{"formula": "ordered Sn0.25Ge0.25Si0.5", "sg": "I2_12_12_1", "xc": "HSE06", "lattice contribution to the a-axis thermal conductivity at room temperature (HSE06 + BTE) [W/m·K]": 28.79, "b-axis lattice thermal conductivity at room temperature (HSE06, phonon BTE) [W/m·K]": 29.42, "lattice part of the thermal conductivity parallel to c at room temperature (Boltzmann transport theory, HSE06 hybrid DFT) [W/m·K]": 25.00, "Λ_50 at room temperature (phonon BTE, HSE06) [nm]": 605.6, "directionally averaged lattice thermal conductivity κ_L of the isotopically pure crystal at room temperature from the HSE06 phonon BTE [W/m·K]": 30.82, "four-phonon scattering fraction for heat-carrying phonons at room temperature (BTE, HSE06) [%]": 6.3}